With r2SCAN, we obtain for TiPd<sub>8</sub>In<sub>2</sub> (space group No. 12) an energy above the ground-state hull of 83 meV/atom, a cohesive energy of 4.35 eV per atom, a density of states at the Fermi level of 0.50 per eV per atom, a Sommerfeld constant without mass enhancement of 12.9 mJ/(mol K²) and a theoretical density of 10.81 g/cm3. Calculations on Gd3MgAlS7 (space group P63) with r2SCAN yield a phonon entropy at 50 K of 35 J/(mol K), a phonon entropy at 100 K of 109 J/(mol K), a phonon entropy at 200 K of 248 J/(mol K), a phonon entropy at 298 K of 350 J/(mol K), a phonon entropy at 600 K of 548 J/(mol K) and a phonon entropy at 1000 K of 698 J/(mol K). Calculations on Nb<sub>6</sub>Si (space group No. 12) with a learned potential, harmonic, on a structure that the potential relaxed and DFT didn't yield a first phononic band gap edge ratio from a machine-learned interatomic potential (upper/lower, 1 when there is no gap) of 1.45, a MLIP zero-point energy E<sub>ZPE</sub> of 36.3 meV/atom and a vibrational entropy at 298 K from a machine-learning potential of 210.7 J/(mol K). With PBEsol+DMFT, we obtain for Ni<sub>3</sub>GeTe<sub>4</sub> (space group No. 121) an electronic heat capacity coefficient of 19.960 mJ/(mol K²). With r2SCAN+rVV10, we obtain for AgCd<sub>2</sub>InS<sub>4</sub> (space group No. 121) a phonon entropy at 50 K of 57.6 J/(mol K), a phonon entropy at 100 K of 124.0 J/(mol K), a phonon entropy at 200 K of 225.6 J/(mol K), a phonon entropy at 298 K of 296.8 J/(mol K), a phonon entropy at 600 K of 430.4 J/(mol K) and a phonon entropy at 1000 K of 531.2 J/(mol K). With PBEsol+DMFT, we obtain for AlNiP (space group No. 187) an electronic heat capacity coefficient of 2.730 mJ/(mol K²). Calculations on Y<sub>2</sub>FeGa<sub>8</sub> (space group No. 123) with r2SCAN yield an energy above the ground-state hull of 30 meV/atom, a cohesive energy of 3.67 eV per atom, a density of states at the Fermi level of 0.33 per eV per atom, a Sommerfeld constant without mass enhancement of 8.6 mJ/(mol K²) and a theoretical density of 6.63 g/cm3. With PBEsol+DMFT, we obtain for Fe<sub>8</sub>Sn (space group No. 139) an electronic heat capacity coefficient of 89.262 mJ/(mol K²). Calculations on La<sub>3</sub>Cu<sub>2</sub>AgIn<sub>3</sub> (space group No. 189) with r2SCAN yield an energy above the ground-state hull of 22 meV/atom, a cohesive energy of 3.76 eV per atom, a density of states at the Fermi level of 0.62 per eV per atom, a Sommerfeld constant without mass enhancement of 13.23 mJ/(mol K²) and a theoretical density of 7.55 g/cm3. With r2SCAN, harmonic, at constant volume, we obtain for hR24-tungsten triboride (WB3) a r²SCAN-calculated harmonic lattice heat capacity C<sub>v</sub> at 298 K of 57.6 J/(mol K). Calculations on Sc<sub>2</sub>Zn<sub>6</sub>Si<sub>3</sub> (space group No. 189) with r2SCAN yield an energy above the ground-state hull of 47 meV/atom, a cohesive energy of 3.10 eV per atom, a density of states at the Fermi level of 0.21 per eV per atom, a Sommerfeld constant without mass enhancement of 5.4 mJ/(mol K²) and a theoretical density of 5.29 g/cm3. With r2SCAN, we obtain for Ta<sub>5</sub>Au (space group No. 65) an energy above the ground-state hull of 58 meV/atom, a cohesive energy of 7.23 eV per atom, a density of states at the Fermi level of 0.89 per eV per atom, a Sommerfeld constant without mass enhancement of 12.60 mJ/(mol K²), a theoretical density of 17.15 g/cm3 and a ΔE<sub>f</sub> with SOC of -0.045 eV per atom. With r2SCAN, we obtain for Ca<sub>8</sub>Ni<sub>2</sub>Ag (space group No. 2) an energy above the ground-state hull of 51 meV/atom, a cohesive energy of 2.68 eV per atom, a density of states at the Fermi level of 0.76 per eV per atom, a Sommerfeld constant without mass enhancement of 19.7 mJ/(mol K²) and a theoretical density of 2.61 g/cm3. With r2SCAN, we obtain for LaMgPt<sub>2</sub>Zn<sub>2</sub> (space group No. 164) an energy above the ground-state hull of 0.0 meV/atom, a cohesive energy of 4.19 eV per atom, a density of states at the Fermi level of 0.30 per eV per atom, a Sommerfeld constant without mass enhancement of 4.26 mJ/(mol K²), a theoretical density of 9.84 g/cm3 and a ΔE<sub>f</sub> with SOC of -0.839 eV per atom. Calculations on Ba<sub>2</sub>Pd (space group No. 58) with r2SCAN yield an energy above the ground-state hull of 0.0 meV/atom, a cohesive energy of 3.18 eV per atom, a density of states at the Fermi level of 0.33 per eV per atom, a Sommerfeld constant without mass enhancement of 2.37 mJ/(mol K²) and a theoretical density of 4.69 g/cm3. Calculations on Rb<sub>4</sub>La<sub>3</sub>YS<sub>8</sub> (space group No. 166) with r2SCAN+rVV10 yield a C<sub>V</sub> at 50 K of 139 J/(mol K), a C<sub>V</sub> at 100 K of 270 J/(mol K), a C<sub>V</sub> at 200 K of 357 J/(mol K), a C<sub>V</sub> at 298 K of 379 J/(mol K), a C<sub>V</sub> at 600 K of 394 J/(mol K) and a C<sub>V</sub> at 1000 K of 397 J/(mol K).